Cu<sub>2</sub>AsTe<sub>4</sub> (P-42m, tetragonal)
functional: r2SCAN+rVV10
elastic constant (C11): 58.1 GPa
elastic constant (C12): 33.0 GPa
elastic constant (C13): 38.2 GPa
elastic constant (C33): 52.3 GPa
elastic constant (C44): 20.0 GPa
elastic constant (C66): 17.4 GPa

PtBa<sub>6</sub>S<sub>5</sub> (C2/m, monoclinic)
functional: r2SCAN+rVV10
elastic constant (C11): 78.1 GPa
elastic constant (C12): 25.5 GPa
elastic constant (C13): 34.0 GPa
elastic constant (C22): 78.2 GPa
elastic constant (C23): 34.0 GPa
elastic constant (C33): 69.5 GPa

V9Ir (C2/m)
functional: r2SCAN
elastic constant (C11): 310 GPa
elastic constant (C12): 159 GPa
elastic constant (C13): 182 GPa
elastic constant (C22): 285 GPa
elastic constant (C23): 205 GPa
elastic constant (C33): 272 GPa

In<sub>3</sub>Zr<sub>5</sub>S (P6<sub>3</sub>/mcm, hexagonal)
functional: r2SCAN
elastic constant (C11): 214 GPa
elastic constant (C12): 77.1 GPa
elastic constant (C13): 57.0 GPa
elastic constant (C33): 197 GPa
elastic constant (C44): 69.1 GPa

orthorhombic TiDy<sub>2</sub>O<sub>5</sub>
functional: r2SCAN
elastic constant (C44): 103 GPa
elastic constant (C55): 61.0 GPa
elastic constant (C66): 74.0 GPa

C5H3N2S2 (P21)
functional: r2SCAN+rVV10
elastic constant (C46): 0.9 GPa

InF<sub>4</sub> (C2/m, monoclinic)
functional: r2SCAN+rVV10
elastic constant (C11): 86.4 GPa
elastic constant (C12): 60.5 GPa
elastic constant (C13): 13.3 GPa
elastic constant (C22): 85.0 GPa
elastic constant (C23): 12.9 GPa
elastic constant (C33): 5.6 GPa

CuRhBa<sub>4</sub> (P2/m, monoclinic)
functional: r2SCAN+rVV10
elastic constant (C44): 6.9 GPa
elastic constant (C55): 4.2 GPa
elastic constant (C66): 6.1 GPa
elastic constant (C15): -1.3 GPa
elastic constant (C25): -2.2 GPa
elastic constant (C35): -1.8 GPa

Co7Pt3 (C2/m)
functional: r2SCAN
elastic constant (C44): 146 GPa
elastic constant (C55): 65.3 GPa
elastic constant (C66): 147 GPa
elastic constant (C15): 29.0 GPa
elastic constant (C25): 8.2 GPa
elastic constant (C35): -25.7 GPa

WVNb (Imma, orthorhombic)
functional: r2SCAN
elastic constant (C11): 324 GPa
elastic constant (C12): 162 GPa
elastic constant (C13): 178 GPa
elastic constant (C22): 399 GPa
elastic constant (C23): 163 GPa
elastic constant (C33): 337 GPa

Ir<sub>2</sub>BaF<sub>12</sub> (P-1, triclinic)
functional: r2SCAN+rVV10
elastic constant (C45): 3.1 GPa
elastic constant (C46): -0.6 GPa
elastic constant (C56): -1.2 GPa

Ta<sub>5</sub>Sr<sub>2</sub>O<sub>9</sub> (P4/mmm, tetragonal)
functional: r2SCAN
elastic constant (C11): 469 GPa
elastic constant (C12): 98.6 GPa
elastic constant (C13): 105 GPa
elastic constant (C33): 368 GPa
elastic constant (C44): 89.7 GPa
elastic constant (C66): 114 GPa

GaLi<sub>2</sub> (Cmcm, orthorhombic)
functional: r2SCAN
elastic constant (C11): 84.5 GPa
elastic constant (C12): 17.2 GPa
elastic constant (C13): -12.1 GPa
elastic constant (C22): 57.0 GPa
elastic constant (C23): 23.0 GPa
elastic constant (C33): 126 GPa

SnNi<sub>5</sub>As (P4/mmm, tetragonal)
functional: r2SCAN
elastic constant (C11): 246 GPa
elastic constant (C12): 135 GPa
elastic constant (C13): 153 GPa
elastic constant (C33): 237 GPa
elastic constant (C44): 72.2 GPa
elastic constant (C66): 42.6 GPa

Nb<sub>2</sub>ZrB<sub>4</sub> (Immm, orthorhombic)
functional: r2SCAN
elastic constant (C44): 234 GPa
elastic constant (C55): 209 GPa
elastic constant (C66): 259 GPa

TlK (Cmce, orthorhombic)
functional: r2SCAN
elastic constant (C11): 22.7 GPa
elastic constant (C12): 2.3 GPa
elastic constant (C13): 9.9 GPa
elastic constant (C22): 22.1 GPa
elastic constant (C23): 9.3 GPa
elastic constant (C33): 18.2 GPa

Mg2NiAu4 (I4/mmm)
functional: r2SCAN
elastic constant (C11): 169 GPa
elastic constant (C12): 95.9 GPa
elastic constant (C13): 94.6 GPa
elastic constant (C33): 131 GPa
elastic constant (C44): 58.5 GPa
elastic constant (C66): 32.1 GPa

Au<sub>2</sub>ZrMg (Fm-3m, cubic)
functional: r2SCAN
elastic constant (C11): 156 GPa
elastic constant (C12): 113 GPa
elastic constant (C44): 50.8 GPa

NpEu<sub>6</sub>O<sub>12</sub> (R-3, rhombohedral)
functional: r2SCAN
elastic constant (C15): 1.0 GPa

MnMg<sub>5</sub>O<sub>6</sub> (C2/m, monoclinic)
functional: r2SCAN+U
elastic constant (C46): -20.4 GPa

Pt<sub>2</sub>ZrCaAs<sub>2</sub> (P6<sub>3</sub>/mmc, hexagonal)
functional: r2SCAN
elastic constant (C11): 205 GPa
elastic constant (C12): 159 GPa
elastic constant (C13): 56.1 GPa
elastic constant (C33): 119 GPa
elastic constant (C44): 41.3 GPa

GaNaH<sub>3</sub>BP<sub>2</sub>O<sub>10</sub> (C2/c, monoclinic)
functional: r2SCAN
elastic constant (C44): 64.1 GPa
elastic constant (C55): 44.6 GPa
elastic constant (C66): 58.5 GPa
elastic constant (C15): 10.5 GPa
elastic constant (C25): -25.7 GPa
elastic constant (C35): -20.5 GPa

Y2O2Te (Fddd)
functional: r2SCAN
elastic constant (C44): 33.1 GPa
elastic constant (C55): 67.1 GPa
elastic constant (C66): 37.6 GPa

Ni<sub>2</sub>LaGeSb (P4/nmm, tetragonal)
functional: r2SCAN
elastic constant (C11): 194 GPa
elastic constant (C12): 63.6 GPa
elastic constant (C13): 83.6 GPa
elastic constant (C33): 168 GPa
elastic constant (C66): 43.7 GPa